Simulation summary

We ran r2SCAN on Ca3Rh2Ag (P4/mmm) and found that its bulk elastic modulus is 59 GPa.
When BaI₈ThTl₂ (P2/m, No. 10) is calculated with r²SCAN+rVV10, the Th 5f orbital occupancy per atom is 0.6, the occupied Th 5f band centre relative to the VBM is -1.43 eV, the I 5p orbital occupancy per atom is 5.3 and the occupied I 5p band centre relative to the VBM is -1.63 eV.
When As₂BeSi₃ (I4̄m2, No. 119) is calculated with r2SCAN, the magnetic moment is 0.00 μ_B/atom.
We ran r²SCAN+rVV10 on hexagonal niobium nitride (101̄1) on orthorhombic antimony selenide (100) and found that its shortest nearest-neighbor distance across the interface is 2.39 Å and its potential step due to the interface dipole is -0.53 eV.
We ran r2SCAN on a Re_Mo center in HfMoSb (I4/mmm, No. 139) (10% Re) and found that its density of electronic states g(E) within roughly 0.4 eV on either side of the Fermi level is 0.358 states/eV per atom.
We ran r2SCAN on Ag₃Ga₂La₃ (Cmcm, No. 63) and found that its mean La Bader volume is 25.3 Å3, its mean Ag Bader volume is 26.7 Å3 and its mean Ga Bader volume is 23.0 Å3.
We ran r²SCAN+U on the (100) surface of SrFe3(P2O7)2 (P21/c) (ending in O (out of PO) over half a plane of Sr, P (out of PO) and O) and found that its height of occupied surface states above the valence-band maximum (VBM) is 0.11 eV, its unoccupied surface-state position below the conduction band edge is 0.20 eV and its tensile surface stress τ averaged over in-plane directions is 0.3 N/m.
When CaCuSSe₂Y (Cmcm, No. 63) is calculated with HSE06 + SOC, the S_a (undoped, 900 K) is -563 μV/K and the undoped b-axis Seebeck coefficient at 900 K is -161 μV/K.
We ran r²SCAN+rVV10 on F-43m ZnTe(110) on P21/c HfO2(10-1) and found that its work of separation is 0.49 J m-2, its shortest nearest-neighbor distance across the interface is 1.94 Å and its potential step due to the interface dipole is 0.12 eV.
We ran r2SCAN on Ni₅SbTi (P4/mmm, No. 123) and found that its width of the hyperbolic frequency range is 0.00 eV and its average interband ε₂ between 800 and 2500 nm is 52.
We ran r²SCAN+rVV10 on HfK₃Np₂S₆ (C2/m, No. 12) and found that its formation enthalpy is -1.84 eV per atom.
When CeAuSn (P63mc) is calculated with r2SCAN, the max. atomic-sphere spin moment m_s is 1.04 Bohr magnetons and the energy by which the best altermagnetic configuration is favored over the best non-altermagnetic one is -13 meV per magnetic atom.
When Bi2Cu5B4O14 (P-1) is calculated with r²SCAN+U, the formation enthalpy is -1.69 eV per atom.
When a C15 HfW₂(311) slab is calculated with the study of adsorption in HSE06 (starting from r²SCAN's structures), the O adsorption energy (HSE06) is -3.22 eV, the N adsorption energy (HSE06) is -3.14 eV and the ΔΔE_ads(N − O) from HSE06 hybrid DFT is 0.08 eV.
When Cl₈GeRb₆ (R3̄, No. 148) is calculated with r²SCAN+rVV10 shifted to the HSE06 gap, the energy at which direct absorption first reaches 1 per micrometre is 5.11 eV, the calculated offset of the absorption onset above the band gap is 0.07 eV, the energy at which direct absorption first reaches 10 per micrometre is 5.11 eV, the 589 nm absorption coefficient due to k-conserving transitions is 0.00 per μm and the theoretical maximum power conversion efficiency of a 0.5 μm thick solar cell from direct absorption is 0.0 %.
We ran LDA on Bi₂Ca (Cmcm, No. 63) and found that its lowest zone-centre optic mode frequency (negative when imaginary) is 30.43 cm-1.
We ran r2SCAN on AgLaN (P4/nmm, No. 129) and found that its density of electronic states g(E) within roughly 0.2 eV on either side of the Fermi level is 0.179 states/eV per atom, its Drude plasma energy ħω_p averaged over directions is 3.686 eV, its Drude ħω_p (ab-plane component) is 3.960 eV, its ħω_p,c is 3.064 eV, its direction-averaged ρλ is 28.50 10⁻¹⁶ Ω m² and its ρ_0λ within the basal plane is 25.36 10⁻¹⁶ Ω m².
We ran r2SCAN on Ti2Co2Cu (Immm) and found that its D_calc is 7.025 g/cm³, its nearest-neighbor distance averaged over all atoms is 2.310 Å, its a-axis length is 3.961 Å, its b-axis lattice constant is 4.913 Å, its c lattice constant is 6.732 Å and its Cu-site bond length averaged over the 4 nearest neighbours is 2.402 Å.
We ran r²SCAN with HSE06 band edges on interstitial Mg in ilmenite-type MgSnO3 (R-3) (remark: further charges may be stable) and found that its no. of unpaired electrons for defect charge +2 is 0.00 and its no. of unpaired electrons for defect charge +1 is 1.
When NiRh₅Ti₂ (Pbam, No. 55) is calculated with r2SCAN, the absolute value of the nuclear quadrupole coupling constant of nickel is 2.30 MHz and the highest nuclear quadrupole resonance frequency of nickel is 1.28 MHz.
When CCrNaO₇S (P2₁, No. 4) is calculated with r²SCAN+U, the spacing between the uppermost valence band and the next one of like spin is 0.04 eV.
When In₃K₂Mg₅ (I4/mmm, No. 139) is calculated with r2SCAN, the formation enthalpy is -0.14 eV per atom.
When a V_Nb center in monoclinic strontium metaniobate (site 4e at 0.48 0.03 0.36) is calculated with r²SCAN with HSE06 band edges, the (0/5−) CTL above the VBM is 2.33 eV and the (0/5−) CTL below the CBM is 2.20 eV.
We ran PET-OMat-S (machine-learned potential) on Ba4N2ClI (R-3m) and found that its cell volume per atom is 30.7 Å³ per atom.
We ran HSEsol on CoAl2TeO8 (Cmmm) and found that its calculated band gap E_g is 1.73 eV.
When P-3m1 Ge2Sb2Te5(0001) on P-3m1 SrZn2As2(0001) is calculated with r²SCAN+rVV10, the work of separation is 0.49 J m-2, the shortest nearest-neighbor distance across the interface is 2.84 Å and the potential step due to the interface dipole is -0.58 eV.
When As₂CaPd₅Sr (P4/mmm, No. 123) is calculated with r2SCAN, the imaginary part of the dielectric constant due to interband transitions at 3 eV is 8.5 and the imaginary part of the dielectric constant due to interband transitions at 5 eV is 4.6.
When Fe2TiSi (Fm-3m) is calculated with r2SCAN, the ε_∞ (r2SCAN) is 25.47.
We ran AM05 on an In_Al center in Al₂GaMgZn (I4mm, No. 107) (1 in 10) (remark: doubtful: it includes the strain energy of another functional's geometry) and found that its substitution energy E_sub is 0.36 eV.
We ran HSE06+BSE on NaSrTiNbO6 (F-43m) and found that its exciton binding energy (lowest direct state) is 0.446 eV and its BSE refractive index at 589 nm is 2.533.
When Co₂Ge₂U (C2/m, No. 12) is calculated with r2SCAN, the formation enthalpy is -0.34 eV per atom.
When Co₃Ga₂Mn₃ (Pmmm, No. 47) is calculated with r2SCAN, the imaginary part of the dielectric constant due to interband transitions at 3 eV is 14 and the imaginary part of the dielectric constant due to interband transitions at 5 eV is 7.6.